Calculated properties

## Sr-Au-Ga compound SrAuGa6 (P4/mmm)
MACE-MPA-0 (machine-learned potential) results
cell volume: 168.5 Å³
number of formula units Z: 1

## Hf4FeGa (P4/mcc)
r²SCAN results
cell volume: 229.5 Å³
number of atoms in the cell: 12

## Cu3Au-type Ni3In
PET-OMat-S (machine-learned potential) results
cell volume (Z = 1): 51.99 Å³
volume per atom: 13.00 Å³

## BaCaTi2O6 (P4mm)
PBEsol results
cell volume: 120.9 Å³
number of formula units Z: 1
volume per atom: 12.09 Å³

## ZrTi2PdNi3P4 (Pm)
SevenNet-l3i5 (machine-learned potential) results
cell volume: 156.9 Å³
number of formula units Z: 1

## Ca-Mg-Ga compound Ca2Mg3Ga (R-3m)
rMS-RPBEl results
cell volume (hexagonal axes, Z = 3): 488.6 Å³

## tantalum niobium bismuth nitride (TaNb3BiN3) (Cm)
LDA results
cell volume (16 atoms): 232.5 Å³
volume per atom: 14.53 Å³

## Al-Zr-Ti compound AlZr3Ti2 (P4/mmm)
r²SCAN results
cell volume (Z = 1): 120.4 Å³